First-principles data

We ran r2SCAN on ZrMgS2 (P63/mmc) (at the lattice parameters of MgZrSe2) and found that its Voigt–Reuss–Hill shear modulus is 43.85 GPa, its VRH Young's modulus is 104.8 GPa, its stiffness matrix element C11 is 115.6 GPa, its stiffness matrix element C12 is 21.17 GPa and its stiffness matrix element C13 is 25.70 GPa.

When NiPdCo2Fe4 (P4mm) is calculated with MACE-MPA-0 (machine-learned potential) (remark: doubtful: it relaxed to a cell whose proportions differ from the given one's by over 8%), the Voigt–Reuss–Hill shear modulus is 58.79 GPa, the VRH Young's modulus is 158.7 GPa, the stiffness matrix element C11 is 228.7 GPa, the stiffness matrix element C12 is 124.3 GPa, the stiffness matrix element C13 is 170.1 GPa and the stiffness matrix element C33 is 200.0 GPa.

We ran rVV10 on Bi2ZnF12 (P-1) and found that its Voigt–Reuss–Hill shear modulus is 15.40 GPa, its VRH Young's modulus is 38.33 GPa and its Poisson's ratio (Voigt–Reuss–Hill average) is 0.244.

We ran PET-MAD-S 1.6 (machine-learned potential) on YLa5Sb6 (C2/m) and found that its Voigt–Reuss–Hill shear modulus is 28.64 GPa, its VRH Young's modulus is 71.98 GPa, its Poisson's ratio (Voigt–Reuss–Hill average) is 0.257, its aggregate compressional wave velocity VP is 3.782 km s⁻¹, its S-wave velocity of the polycrystalline material is 2.163 km s⁻¹ and its Debye temperature derived from elastic moduli is 220.4 K.

When LaSc5Al4 (P4/mmm) is calculated with PET-OMAD-S (machine-learned potential), the Voigt–Reuss–Hill shear modulus is 30.27 GPa, the VRH Young's modulus is 78.00 GPa, the stiffness matrix element C11 is 84.51 GPa, the stiffness matrix element C12 is 44.39 GPa, the stiffness matrix element C13 is 55.23 GPa and the stiffness matrix element C33 is 74.72 GPa.

When AgScSe2 (P3m1) is calculated with MACE-MPA-0 (machine-learned potential), the Voigt–Reuss–Hill shear modulus is 16.31 GPa, the VRH Young's modulus is 44.62 GPa, the stiffness matrix element C11 is 79.57 GPa, the stiffness matrix element C12 is 35.92 GPa, the stiffness matrix element C13 is 46.81 GPa and the stiffness matrix element C33 is 92.44 GPa.

When SnCd3 (Pm-3m) is calculated with HSE06, the Voigt–Reuss–Hill shear modulus is 6.12 GPa, the VRH Young's modulus is 17.62 GPa, the stiffness matrix element C11 is 69.66 GPa, the stiffness matrix element C12 is 38.51 GPa, the stiffness matrix element C13 is 40.71 GPa and the stiffness matrix element C33 is 60.89 GPa.

We ran PET-OMat-S (machine-learned potential) on PbRhNb (F-43m) and found that its Voigt–Reuss–Hill shear modulus is 50.96 GPa, its VRH Young's modulus is 136.9 GPa, its stiffness matrix element C11 is 212.5 GPa, its stiffness matrix element C12 is 111.8 GPa, its stiffness matrix element C44 is 51.39 GPa and its Poisson's ratio (Voigt–Reuss–Hill average) is 0.343.

We ran MACE-MPA-0 (machine-learned potential) on InBiS2 (R-3m) and found that its Voigt–Reuss–Hill shear modulus is 21.72 GPa, its VRH Young's modulus is 59.26 GPa, its stiffness matrix element C11 is 99.48 GPa, its stiffness matrix element C12 is 56.12 GPa, its stiffness matrix element C13 is 38.55 GPa and its stiffness matrix element C33 is 211.2 GPa.

When Co4LaCaGe4 (P4/mmm) is calculated with PET-OMat-S (machine-learned potential), the Voigt–Reuss–Hill shear modulus is 55.93 GPa, the VRH Young's modulus is 141.1 GPa, the stiffness matrix element C11 is 176.4 GPa, the stiffness matrix element C12 is 56.55 GPa, the stiffness matrix element C13 is 73.59 GPa and the stiffness matrix element C33 is 129.5 GPa.

We ran MACE-MPA-0 (machine-learned potential) on Mn2Ni5Sb (I4/mmm) and found that its Voigt–Reuss–Hill shear modulus is 61.41 GPa, its VRH Young's modulus is 160.1 GPa, its Poisson's ratio (Voigt–Reuss–Hill average) is 0.304, its aggregate compressional wave velocity VP is 4.992 km s⁻¹, its S-wave velocity of the polycrystalline material is 2.650 km s⁻¹ and its Debye temperature derived from elastic moduli is 380.3 K.

We ran r2SCAN on CuYOTe (P4/nmm) and found that its Voigt–Reuss–Hill shear modulus is 36.45 GPa, its VRH Young's modulus is 95.29 GPa, its stiffness matrix element C11 is 173.8 GPa, its stiffness matrix element C12 is 43.05 GPa and its stiffness matrix element C13 is 52.37 GPa.

When MgAgPdPt (Pmmm) is calculated with PET-OMAD-S (machine-learned potential), the Voigt–Reuss–Hill shear modulus is 48.22 GPa, the VRH Young's modulus is 129.7 GPa, the Poisson's ratio (Voigt–Reuss–Hill average) is 0.345, the aggregate compressional wave velocity VP is 4.177 km s⁻¹, the S-wave velocity of the polycrystalline material is 2.033 km s⁻¹ and the Debye temperature derived from elastic moduli is 273.1 K.

When Cd2RaP2 (I4/mmm) is calculated with PET-MAD-S 1.6 (machine-learned potential), the Voigt–Reuss–Hill shear modulus is 20.63 GPa, the VRH Young's modulus is 53.84 GPa, the stiffness matrix element C11 is 98.74 GPa, the stiffness matrix element C12 is 25.23 GPa, the stiffness matrix element C13 is 23.27 GPa and the stiffness matrix element C33 is 75.72 GPa.

We ran PET-OMat-S (machine-learned potential) on PbFeCu (P4/nmm) and found that its Voigt–Reuss–Hill shear modulus is 27.61 GPa, its VRH Young's modulus is 73.38 GPa, its stiffness matrix element C11 is 107.8 GPa, its stiffness matrix element C12 is 86.46 GPa, its stiffness matrix element C13 is 49.24 GPa and its stiffness matrix element C33 is 82.28 GPa.

We ran PBEsol on Zn4CuIr3La2 (P-4m2) and found that its Voigt–Reuss–Hill shear modulus is 28.62 GPa, its VRH Young's modulus is 79.69 GPa, its stiffness matrix element C11 is 155.1 GPa, its stiffness matrix element C12 is 91.75 GPa, its stiffness matrix element C13 is 114.0 GPa and its stiffness matrix element C33 is 171.6 GPa.

We ran PET-OMat-S (machine-learned potential) on Ti3Ir3Ge2Si (P-62m) and found that its Voigt–Reuss–Hill shear modulus is 80.45 GPa, its VRH Young's modulus is 212.2 GPa, its stiffness matrix element C11 is 327.4 GPa, its stiffness matrix element C12 is 141.5 GPa, its stiffness matrix element C13 is 143.5 GPa and its stiffness matrix element C33 is 257.3 GPa.

When Sc3Zn2Ga (P4/mmm) is calculated with SevenNet-0 (machine-learned potential), the Voigt–Reuss–Hill shear modulus is 13.05 GPa, the VRH Young's modulus is 36.97 GPa, the stiffness matrix element C11 is 83.74 GPa, the stiffness matrix element C12 is 70.29 GPa, the stiffness matrix element C13 is 68.01 GPa and the stiffness matrix element C33 is 82.26 GPa.

When CaLiN (P42/mmc) is calculated with PET-OMat-S (machine-learned potential), the Voigt–Reuss–Hill shear modulus is 36.88 GPa, the VRH Young's modulus is 92.89 GPa, the stiffness matrix element C11 is 136.4 GPa, the stiffness matrix element C12 is 33.09 GPa, the stiffness matrix element C13 is 31.35 GPa and the stiffness matrix element C33 is 116.6 GPa.

When Co3RuSi8 (Cmmm) is calculated with PET-OMat-S (machine-learned potential), the Voigt–Reuss–Hill shear modulus is 56.87 GPa, the VRH Young's modulus is 153.2 GPa, the Poisson's ratio (Voigt–Reuss–Hill average) is 0.347, the aggregate compressional wave velocity VP is 6.884 km s⁻¹, the S-wave velocity of the polycrystalline material is 3.332 km s⁻¹ and the Debye temperature derived from elastic moduli is 467.3 K.

When Al2AgCuO4 (R-3m) (SL with (m, n) = (1, 1)) is calculated with MACE-MPA-0 (machine-learned potential), the Voigt–Reuss–Hill shear modulus is 71.93 GPa, the VRH Young's modulus is 188.2 GPa, the stiffness matrix element C11 is 278.8 GPa, the stiffness matrix element C12 is 87.65 GPa, the stiffness matrix element C13 is 77.00 GPa and the stiffness matrix element C33 is 459.2 GPa.

We ran PET-OMAD-S (machine-learned potential) on SrSnS2 (P21/m) and found that its Voigt–Reuss–Hill shear modulus is 22.54 GPa, its VRH Young's modulus is 58.13 GPa, its Poisson's ratio (Voigt–Reuss–Hill average) is 0.289, its aggregate compressional wave velocity VP is 4.153 km s⁻¹, its S-wave velocity of the polycrystalline material is 2.261 km s⁻¹ and its Debye temperature derived from elastic moduli is 255.2 K.

We ran SevenNet-l3i5 (machine-learned potential) on Er2AsO2 (I4/mmm) and found that its Voigt–Reuss–Hill shear modulus is 27.13 GPa, its VRH Young's modulus is 72.56 GPa, its stiffness matrix element C11 is 153.1 GPa, its stiffness matrix element C12 is 86.01 GPa, its stiffness matrix element C13 is 27.32 GPa and its stiffness matrix element C33 is 110.6 GPa.

When Nb3CN2 (P-62m) is calculated with PET-OMAD-S (machine-learned potential), the Voigt–Reuss–Hill shear modulus is 175.4 GPa, the VRH Young's modulus is 437.4 GPa, the stiffness matrix element C11 is 496.1 GPa, the stiffness matrix element C12 is 163.8 GPa, the stiffness matrix element C13 is 152.7 GPa and the stiffness matrix element C33 is 683.7 GPa.

When Sn2Si4GeC (Cmm2) is calculated with PET-MAD-S 1.6 (machine-learned potential), the Voigt–Reuss–Hill shear modulus is 45.40 GPa, the VRH Young's modulus is 115.8 GPa, the frequency of the highest optical mode at Γ in the computed cell is 566.2 cm⁻¹, the alloy formation enthalpy from the Cmm2 parent compounds Sn2Si5C and Sn2Ge5C is -10.32 meV per atom, the Poisson's ratio (Voigt–Reuss–Hill average) is 0.275 and the HV (empirical estimate) is 6.856 GPa.

When Pt5NiAg4 (P4/mmm) is calculated with MACE-MPA-0 (machine-learned potential), the Voigt–Reuss–Hill shear modulus is 50.03 GPa, the VRH Young's modulus is 134.9 GPa, the stiffness matrix element C11 is 262.3 GPa, the stiffness matrix element C12 is 71.29 GPa, the stiffness matrix element C13 is 120.6 GPa and the stiffness matrix element C33 is 187.2 GPa.

We ran MACE-MPA-0 (machine-learned potential) on V2Ti2N3 (C2/m) and found that its Voigt–Reuss–Hill shear modulus is 103.6 GPa, its VRH Young's modulus is 267.1 GPa, its Poisson's ratio (Voigt–Reuss–Hill average) is 0.289, its aggregate compressional wave velocity VP is 7.893 km s⁻¹, its S-wave velocity of the polycrystalline material is 4.296 km s⁻¹ and its Debye temperature derived from elastic moduli is 659.4 K.

When ordered In0.25Ga0.5Al0.25P (I-4) is calculated with PBEsol, the Voigt–Reuss–Hill shear modulus is 44.84 GPa, the VRH Young's modulus is 113.4 GPa, the stiffness matrix element C11 is 122.0 GPa, the stiffness matrix element C12 is 60.00 GPa and the stiffness matrix element C13 is 59.98 GPa.

We ran MACE-MPA-0 (machine-learned potential) on AuCu3-type Sn3Gd (remark: not the ground state) and found that its Voigt–Reuss–Hill shear modulus is 20.72 GPa, its VRH Young's modulus is 55.98 GPa, its stiffness matrix element C11 is 76.44 GPa, its stiffness matrix element C12 is 55.71 GPa, its stiffness matrix element C44 is 32.84 GPa and its Poisson's ratio (Voigt–Reuss–Hill average) is 0.351.

When ordered In0.5Ga0.5BiO4 (P-1) is calculated with MACE-MPA-0 (machine-learned potential), the Voigt–Reuss–Hill shear modulus is 55.52 GPa, the VRH Young's modulus is 144.5 GPa, the Poisson's ratio (Voigt–Reuss–Hill average) is 0.301, the aggregate compressional wave velocity VP is 5.082 km s⁻¹, the S-wave velocity of the polycrystalline material is 2.710 km s⁻¹ and the Debye temperature derived from elastic moduli is 379.7 K.

We ran PET-OMAD-S (machine-learned potential) on ordered Sn0.4Ge0.6Se0.4Te0.6 (C2/m) and found that its Voigt–Reuss–Hill shear modulus is 29.77 GPa, its VRH Young's modulus is 74.53 GPa, its Poisson's ratio (Voigt–Reuss–Hill average) is 0.252, its aggregate compressional wave velocity VP is 3.753 km s⁻¹, its S-wave velocity of the polycrystalline material is 2.161 km s⁻¹ and its Debye temperature derived from elastic moduli is 241.3 K.

We ran MACE-MPA-0 (machine-learned potential) on Pb2Ir3Co3Ca4 (R-3m) (SL with (m, n) = (1, 1)) and found that its Voigt–Reuss–Hill shear modulus is 33.92 GPa, its VRH Young's modulus is 90.57 GPa, its stiffness matrix element C11 is 157.0 GPa, its stiffness matrix element C12 is 77.65 GPa, its stiffness matrix element C13 is 64.30 GPa and its stiffness matrix element C33 is 113.0 GPa.